Calculated properties

| Crystal | Symmetry | Method | Reflectance at a wavelength of 58.4 nm from time-dependent density functional theory [%] | Reflectance at a wavelength of 30.4 nm from time-dependent density functional theory [%] | TDDFT absorption depth at 58.4 nm [nm] | TDDFT absorption depth at 30.4 nm [nm] |
|---|---|---|---|---|---|---|
| CaCoRuO5 | P-1 | r2SCAN | 7.2 | 1.92 | 8.4 | 13.6 |
| LiBO2 | I-42d | r2SCAN | 17.4 | 1.51 | 5.3 | 18.8 |